First-principles data

We ran r²SCAN on Mg2PdSn2 (I41/amd) and found that its unscreened plasma energy of free electrons is 3.17 eV, its least unscreened plasma energy over polarisations is 2.64 eV, its lowest plasmon is 13.41 eV, its sunlight absorbed by an opaque piece is 44 %, its daylight through a 10 nm film is 14 % and its width of hyperbolic range is 0.00 eV.
We ran r²SCAN on Y4RhSeS2 (P2/m) and found that its unscreened plasma energy of free electrons is 2.91 eV, its least unscreened plasma energy over polarisations is 2.47 eV, its lowest plasmon is 12.39 eV, its sunlight absorbed by an opaque piece is 56 %, its daylight through a 10 nm film is 43 % and its width of hyperbolic range is 0.00 eV.
When PtCuAl (C2/m) is calculated with r²SCAN, the unscreened plasma energy of free electrons is 6.92 eV, the least unscreened plasma energy over polarisations is 6.44 eV, the lowest plasmon is 18.92 eV, the plasmonic quality −ε1/ε2 at 633 nm is 0.88, the sunlight absorbed by an opaque piece is 31 % and the daylight through a 10 nm film is 39 %.
We ran r²SCAN on NiSnAs (P21/c) and found that its unscreened plasma energy of free electrons is 2.44 eV, its least unscreened plasma energy over polarisations is 2.05 eV, its lowest plasmon is 17.17 eV, its sunlight absorbed by an opaque piece is 41 %, its daylight through a 10 nm film is 15 % and its width of hyperbolic range is 0.00 eV.
We ran r²SCAN on NiAuZn (Cm) and found that its unscreened plasma energy of free electrons is 5.12 eV, its least unscreened plasma energy over polarisations is 3.79 eV, its plasmonic quality −ε1/ε2 at 633 nm is 0.29, its sunlight absorbed by an opaque piece is 36 %, its daylight through a 10 nm film is 25 % and its width of hyperbolic range is 0.00 eV.
When YMgRh4 (F-43m) is calculated with r²SCAN, the unscreened plasma energy of free electrons is 4.55 eV, the lowest plasmon is 9.57 eV, the plasmonic quality −ε1/ε2 at 633 nm is 0.50, the sunlight absorbed by an opaque piece is 30 %, the daylight through a 10 nm film is 20 % and the mean interband ε2 from 800 to 2500 nm is 61.
We ran r²SCAN on Co4Al11 (P-1) and found that its unscreened plasma energy of free electrons is 3.23 eV, its least unscreened plasma energy over polarisations is 2.53 eV, its lowest plasmon is 18.55 eV, its sunlight absorbed by an opaque piece is 46 %, its daylight through a 10 nm film is 21 % and its width of hyperbolic range is 0.00 eV.
We ran r²SCAN on SrMg5Au3 (Cmcm) and found that its unscreened plasma energy of free electrons is 4.83 eV, its least unscreened plasma energy over polarisations is 3.68 eV, its lowest plasmon is 8.26 eV, its plasmonic quality −ε1/ε2 at 633 nm is 1.2, its sunlight absorbed by an opaque piece is 24 % and its daylight through a 10 nm film is 35 %.
We ran r²SCAN on Ba2Ir12Si7 (P-6) and found that its unscreened plasma energy of free electrons is 2.07 eV, its least unscreened plasma energy over polarisations is 1.55 eV, its sunlight absorbed by an opaque piece is 45 %, its daylight through a 10 nm film is 23 %, its width of hyperbolic range is 0.00 eV and its mean interband ε2 from 800 to 2500 nm is 34.
We ran r²SCAN on Zr2Ti2GeSi (P4mm) and found that its unscreened plasma energy of free electrons is 3.40 eV, its least unscreened plasma energy over polarisations is 2.33 eV, its lowest plasmon is 17.18 eV, its sunlight absorbed by an opaque piece is 47 %, its daylight through a 10 nm film is 24 % and its width of hyperbolic range is 0.00 eV.
We ran r²SCAN on Mg2Ir (I4/mcm) and found that its unscreened plasma energy of free electrons is 5.27 eV, its least unscreened plasma energy over polarisations is 4.51 eV, its lowest plasmon is 7.68 eV, its plasmonic quality −ε1/ε2 at 633 nm is 0.19, its sunlight absorbed by an opaque piece is 46 % and its daylight through a 10 nm film is 41 %.
When UTc2Cu (P4/mmm) is calculated with r²SCAN, the unscreened plasma energy of free electrons is 6.03 eV, the least unscreened plasma energy over polarisations is 5.32 eV, the lowest plasmon is 14.86 eV, the plasmonic quality −ε1/ε2 at 633 nm is 0.10, the sunlight absorbed by an opaque piece is 33 % and the daylight through a 10 nm film is 12 %.